Simulation summary

Calculations on interstitial Ag in amorphous Ga2O3 (mean over sites) with hybrid DFT (HSE06) (remark: this method failed its lab check; a learned potential made the glass; only 1 of 6 sites gave a value) yield a transition level ε(+/0) measured from the VBM of 3.95 eV, a transition level ε(+/0) measured down from the CBM of -0.16 eV, a transition level ε(0/−) measured from the VBM of 2.74 eV and a transition level ε(0/−) measured down from the CBM of 1.05 eV. Calculations on Al2Li3(01-12) [R-3m, rhombohedral] (terminated by a half layer of Li, with Li and Al beneath) with DFT (r2SCAN) yield an E_vac − EF of 3.08 eV. With DFT (r2SCAN), we obtain for Mg3V2O8 [R-3m] (at 300 K) a force from third-order IFCs as % of that from second-order IFCs at classical thermal displacements of 15, a four-phonon share of heat-carrying phonon scattering in per cent of 5 and a percentage contribution of tunneling to thermal conductivity of 5. Calculations on ZnHgBr4 [I4_1/a, tetragonal] with r²SCAN+rVV10 shifted to the HSE06 gap yield a photon energy at which the direct absorption coefficient reaches 1 μm⁻¹ of 3.07 eV, a theoretical absorption onset energy minus bandgap of 0.03 eV, a photon energy at which the direct absorption coefficient reaches 10 μm⁻¹ of 3.90 eV, a direct absorption coefficient at 589 nm of 0.00 per μm and a limiting efficiency of a 0.5-micrometre-thick solar cell based on the direct absorption spectrum of 3.7 %. With DFT (r2SCAN), we obtain for Ni5Yb(10-11) [P6/mmm, hexagonal] (terminated by a half layer of Ni, with Ni and YbNi2 beneath) a vertical relaxation of surface nickel (negative towards the centre of the slab) of -0.12 Å. With r²SCAN+rVV10, we obtain for Zn3Mo2O9 (001) [P2_1/m] on K3OI (100) [Pm-3m] a work of separation (WoS) of 2.00 J m⁻², a shortest interatomic distance across the interface of 1.84 Å and an interfacial dipole of 2.75 eV. With GFN1-xTB (tight binding), we obtain for S substituting for P in B2NP [Pmc21] (1 in 16) (remark: doubtful) a theoretical largest gap near EF of 1.602 eV. Calculations on lithium at the strontium position in CaSrSe2 [P4/nmm, tetragonal] with r²SCAN+rVV10 with HSE06 band edges (remark: further charges may be stable) yield a zero-phonon line energy E_ZPL for capture of an electron by the defect with charge 0 of 2.55 eV, a structural relaxation energy after a defect of charge 0 captures an electron of 0.37 eV, an average phonon energy for electron capture in charge state 0 of 23 meV, a HR factor S, lower limit (e⁻ capture, charge state 0) of 16.2, a classical NMP barrier (e⁻ capture, initial charge state 0) of 3.19 eV and a vertical emission energy for radiative electron capture by the 0 state of 2.18 eV. With DFT (r2SCAN), we obtain for NbMoPtAl5 [Pmm2] a mean atomic volume of 15.3 Å3/atom. Calculations on HgCdS4C4N4 [I-4, tetragonal] with DFT (r2SCAN) yield a stiffness coefficient c16 of -0.2 GPa. With r²SCAN+rVV10 shifted to the HSE06 gap, we obtain for SnCdAg2Br6 [R3, rhombohedral] a photon energy at which the direct absorption coefficient reaches 1 μm⁻¹ of 3.32 eV, a theoretical absorption onset energy minus bandgap of 0.35 eV, a photon energy at which the direct absorption coefficient reaches 10 μm⁻¹ of 3.38 eV, a direct absorption coefficient at 589 nm of 0.00 per μm and a limiting efficiency of a 0.5-micrometre-thick solar cell based on the direct absorption spectrum of 1.9 %. With r²SCAN+U+rVV10, we obtain for CoBiYO6 [Pna2_1, orthorhombic] an enthalpy of formation of -1.77 eV per atom.